Computed values

r2SCAN+rVV10 gives monoclinic Cu3Te4 (space group C2/m, #12) a Fermi-level DOS including spin-orbit effects of 0.42 per eV per atom.
DFT-r2SCAN predicts that Ca2Ir3Al (space group P63/mmc) has a Fermi-level DOS including spin-orbit effects of 0.72 per eV per atom and a cohesion energy calculated with SO coupling of 5.12 eV atom⁻¹.
DFT-r2SCAN predicts that CoPt4Cu (space group P4/mmm) has a Fermi-level DOS including spin-orbit effects of 0.81 per eV per atom and a cohesion energy calculated with SO coupling of 4.97 eV atom⁻¹.
DFT-r2SCAN gives orthorhombic IrPdRhTa (space group Pmmm, #47) a Fermi-level DOS including spin-orbit effects of 0.76 per eV per atom.
DFT-r2SCAN predicts that hexagonal IrScSn (space group P6_3/mmc, #194) has a Fermi-level DOS including spin-orbit effects of 0.40 per eV per atom.
r2SCAN+rVV10 gives Ba2PtAu3Sb4 (space group P-4m2) a Fermi-level DOS including spin-orbit effects of 0.39 per eV per atom.
DFT-r2SCAN gives Cu6AuGe (space group P-6m2) a Fermi-level DOS including spin-orbit effects of 0.30 per eV per atom.
DFT-r2SCAN predicts that tetragonal Cu2NbSn4Zr (space group P4mm, #99) has a Fermi-level DOS including spin-orbit effects of 0.24 per eV per atom.
DFT-r2SCAN predicts that SrZrIr2Al (space group I-4m2) has a Fermi-level DOS including spin-orbit effects of 0.52 per eV per atom.
DFT-r2SCAN predicts that cubic In7Te (space group Fm-3m, #225) has a Fermi-level DOS including spin-orbit effects of 0.38 per eV per atom.
DFT-r2SCAN gives tetragonal Ir4MgSn3Sr2 (space group P-4m2, #115) a Fermi-level DOS including spin-orbit effects of 0.40 per eV per atom.
DFT-r2SCAN gives orthorhombic Rh6TaZn5 (space group Cmmm, #65) a Fermi-level DOS including spin-orbit effects of 0.36 per eV per atom and a cohesion energy calculated with SO coupling of 4.45 eV atom⁻¹.
DFT-r2SCAN predicts that VWCo6 (space group P-6m2) has a Fermi-level DOS including spin-orbit effects of 0.28 per eV per atom and a cohesion energy calculated with SO coupling of 4.97 eV atom⁻¹.
DFT-r2SCAN predicts that tetragonal Mn2Ni9Sb (space group P4/mmm, #123) has a Fermi-level DOS including spin-orbit effects of 0.54 per eV per atom.
DFT-r2SCAN predicts that Pd2AuBi (space group P4/mmm) has a Fermi-level DOS including spin-orbit effects of 0.55 per eV per atom.
DFT-r2SCAN gives monoclinic Au3In2Pd2 (space group C2/m, #12) a Fermi-level DOS including spin-orbit effects of 0.29 per eV per atom.